According to a learned potential, harmonic, on a structure that the potential relaxed and DFT didn't, InGeSb [P3] has a ratio of the lowest phonon gap's upper edge to its lower (1 if there is no gap) by a learned potential of 1, a zero-point energy by a learned potential of 26.5 meV per atom and a vibrational entropy at 298 K by a learned potential of 118.8 J/(mol K). At the a learned potential, harmonic, on a structure that the potential relaxed and DFT didn't level, MgTi2O5 [Cc, monoclinic] shows a ratio of the lowest phonon gap's upper edge to its lower (1 if there is no gap) by a learned potential of 1, a zero-point energy by a learned potential of 76.0 meV per atom and a vibrational entropy at 298 K by a learned potential of 121.6 J/(mol K). Experimentally, MgTi2O5 (Cmcm) has a standard entropy of 135.5 J/(mol K) (298 K). At the a learned potential, harmonic, on a structure that the potential relaxed and DFT didn't level, Ba3P4 [Fdd2] shows a ratio of the lowest phonon gap's upper edge to its lower (1 if there is no gap) by a learned potential of 1.04, a zero-point energy by a learned potential of 31.1 meV per atom and a vibrational entropy at 298 K by a learned potential of 250.6 J/(mol K). At the PET-MAD, harmonic, on a structure that the potential relaxed and DFT didn't level, MgHf3Mo [P3, trigonal] shows a ratio of the lowest phonon gap's upper edge to its lower (1 if there is no gap) by a learned potential of 1, a zero-point energy by a learned potential of 24.3 meV per atom and a vibrational entropy at 298 K by a learned potential of 194.5 J/(mol K). According to PET-OMat, harmonic, on a structure that the potential relaxed and DFT didn't, HfMnSn2 [Pbam, orthorhombic] has a ratio of the lowest phonon gap's upper edge to its lower (1 if there is no gap) by a learned potential of 1.06, a zero-point energy by a learned potential of 24.5 meV per atom and a vibrational entropy at 298 K by a learned potential of 157.6 J/(mol K). At the PET-MAD, harmonic, on a structure that the potential relaxed and DFT didn't level, Zr2TiN4 [Pnma, orthorhombic] shows a ratio of the lowest phonon gap's upper edge to its lower (1 if there is no gap) by a learned potential of 1, a zero-point energy by a learned potential of 71.9 meV per atom and a vibrational entropy at 298 K by a learned potential of 116.2 J/(mol K). According to a learned potential, harmonic, on a structure that the potential relaxed and DFT didn't, B2 YIn has a ratio of the lowest phonon gap's upper edge to its lower (1 if there is no gap) by a learned potential of 1, a zero-point energy by a learned potential of 20.7 meV per atom and a vibrational entropy at 298 K by a learned potential of 86.4 J/(mol K). According to PET-MAD, harmonic, on a structure that the potential relaxed and DFT didn't, MgCoSb6 [P-1] has a ratio of the lowest phonon gap's upper edge to its lower (1 if there is no gap) by a learned potential of 1.05, a zero-point energy by a learned potential of 25.3 meV per atom and a vibrational entropy at 298 K by a learned potential of 318.4 J/(mol K). According to PET-MAD, harmonic, on a structure that the potential relaxed and DFT didn't, Rb2CuVO4 [P2_1/m, monoclinic] has a ratio of the lowest phonon gap's upper edge to its lower (1 if there is no gap) by a learned potential of 1.17, a zero-point energy by a learned potential of 55.1 meV per atom and a vibrational entropy at 298 K by a learned potential of 247.2 J/(mol K). According to a learned potential, harmonic, on a structure that the potential relaxed and DFT didn't, K4(SeS)(CO3) [P3m1, trigonal] has a ratio of the lowest phonon gap's upper edge to its lower (1 if there is no gap) by a learned potential of 1.51, a zero-point energy by a learned potential of 59.6 meV per atom and a vibrational entropy at 298 K by a learned potential of 320 J/(mol K). At the PET-OMat, harmonic, on a structure that the potential relaxed and DFT didn't level, Mg2IrO4 [C2/m] shows a ratio of the lowest phonon gap's upper edge to its lower (1 if there is no gap) by a learned potential of 1, a zero-point energy by a learned potential of 71.2 meV per atom and a vibrational entropy at 298 K by a learned potential of 112.7 J/(mol K). According to a learned potential, harmonic, on a structure that the potential relaxed and DFT didn't, Ag2Ta4O11 [R-3c, rhombohedral] has a ratio of the lowest phonon gap's upper edge to its lower (1 if there is no gap) by a learned potential of 1.05, a zero-point energy by a learned potential of 64.0 meV per atom and a vibrational entropy at 298 K by a learned potential of 401 J/(mol K). At the PET-MAD, harmonic, on a structure that the potential relaxed and DFT didn't level, SrMgIn2O5 [Cmcm, orthorhombic] shows a ratio of the lowest phonon gap's upper edge to its lower (1 if there is no gap) by a learned potential of 1, a zero-point energy by a learned potential of 57.1 meV per atom and a vibrational entropy at 298 K by a learned potential of 192.6 J/(mol K). At the a learned potential, harmonic, on a structure that the potential relaxed and DFT didn't level, Ta5Si3N [P6_3/mcm, hexagonal] shows a ratio of the lowest phonon gap's upper edge to its lower (1 if there is no gap) by a learned potential of 1.33, a zero-point energy by a learned potential of 47.0 meV per atom and a vibrational entropy at 298 K by a learned potential of 239.4 J/(mol K). At the PET-MAD, harmonic, on a structure that the potential relaxed and DFT didn't level, Zn4HfN4 [Cmcm] shows a ratio of the lowest phonon gap's upper edge to its lower (1 if there is no gap) by a learned potential of 1.23, a zero-point energy by a learned potential of 58.2 meV per atom and a vibrational entropy at 298 K by a learned potential of 207.9 J/(mol K). According to a learned potential, harmonic, on a structure that the potential relaxed and DFT didn't, Hf3Ir [I-42m] has a ratio of the lowest phonon gap's upper edge to its lower (1 if there is no gap) by a learned potential of 1, a zero-point energy by a learned potential of 19.5 meV per atom and a vibrational entropy at 298 K by a learned potential of 175.6 J/(mol K). At the PET-MAD, harmonic, on a structure that the potential relaxed and DFT didn't level, PdAl2O4 [P2/m, monoclinic] shows a ratio of the lowest phonon gap's upper edge to its lower (1 if there is no gap) by a learned potential of 1, a zero-point energy by a learned potential of 83.7 meV per atom and a vibrational entropy at 298 K by a learned potential of 98.0 J/(mol K). At the a learned potential, harmonic, on a structure that the potential relaxed and DFT didn't level, GeN2S2O8F6 [P-1] shows a ratio of the lowest phonon gap's upper edge to its lower (1 if there is no gap) by a learned potential of 1.09, a zero-point energy by a learned potential of 88.2 meV per atom and a vibrational entropy at 298 K by a learned potential of 443 J/(mol K). According to PET-MAD, harmonic, on a structure that the potential relaxed and DFT didn't, Sc2Ir2B [C2/m, monoclinic] has a ratio of the lowest phonon gap's upper edge to its lower (1 if there is no gap) by a learned potential of 1.05, a zero-point energy by a learned potential of 46.4 meV per atom and a vibrational entropy at 298 K by a learned potential of 140.0 J/(mol K). According to PET-OMat, harmonic, on a structure that the potential relaxed and DFT didn't, Y4FeAs4O [I4mm, tetragonal] has a ratio of the lowest phonon gap's upper edge to its lower (1 if there is no gap) by a learned potential of 1, a zero-point energy by a learned potential of 31.9 meV per atom and a vibrational entropy at 298 K by a learned potential of 335 J/(mol K). According to a learned potential, harmonic, on a structure that the potential relaxed and DFT didn't, TiNbB2 [Amm2] has a ratio of the lowest phonon gap's upper edge to its lower (1 if there is no gap) by a learned potential of 1.38, a zero-point energy by a learned potential of 77.6 meV per atom and a vibrational entropy at 298 K by a learned potential of 56.8 J/(mol K). At the PET-MAD, harmonic, on a structure that the potential relaxed and DFT didn't level, ScMg2Si2 [P21/c] shows a ratio of the lowest phonon gap's upper edge to its lower (1 if there is no gap) by a learned potential of 1, a zero-point energy by a learned potential of 44.7 meV per atom and a vibrational entropy at 298 K by a learned potential of 122.5 J/(mol K). At the PET-MAD, harmonic, on a structure that the potential relaxed and DFT didn't level, NiAlSb [P3m1, trigonal] shows a ratio of the lowest phonon gap's upper edge to its lower (1 if there is no gap) by a learned potential of 1, a zero-point energy by a learned potential of 34.4 meV per atom and a vibrational entropy at 298 K by a learned potential of 100.5 J/(mol K). At the a learned potential, harmonic, on a structure that the potential relaxed and DFT didn't level, Y2CuGe3 [P6/mmm, hexagonal] shows a ratio of the lowest phonon gap's upper edge to its lower (1 if there is no gap) by a learned potential of 1, a zero-point energy by a learned potential of 29.3 meV per atom and a vibrational entropy at 298 K by a learned potential of 211.8 J/(mol K).